Simulation summary

Y$_{5}$Rh$_{9}$Al$_{2}$B$_{2}$ (R$\bar{3}$m) was studied in r²SCAN, where its unit cell volume (hexagonal axes) equals 874.3 Å³, its number of formula units Z equals 3 and its volume per atom equals 16.19 Å³. Within PBEsol, ZrTiVSi$_{3}$ (Amm2) is found to have a unit cell volume (12 atoms) of 181.6 Å³.